We ran r2SCAN on AgSeO4 (C2/c) and found that its phonon MFP at 50% of cumulative κL at 300 K from the Boltzmann transport equation with r2SCAN is 19.3 nm and its Γ_4ph/Γ_total of heat-carrying phonons at 300 K (r2SCAN, BTE) is 24.2 %.

When Cu2MnSiS4 (Pmn21) is calculated with r2SCAN, the phonon MFP at 50% of cumulative κL at 300 K from the Boltzmann transport equation with r2SCAN is 115.7 nm and the Γ_4ph/Γ_total of heat-carrying phonons at 300 K (r2SCAN, BTE) is 12.7 %.

When HgGaSbTe (No. 160) is calculated with r2SCAN+rVV10, the phonon MFP at 50% of cumulative κL at 300 K from the Boltzmann transport equation with r2SCAN is 14.1 nm and the Γ_4ph/Γ_total of heat-carrying phonons at 300 K (r2SCAN, BTE) is 30.4 %.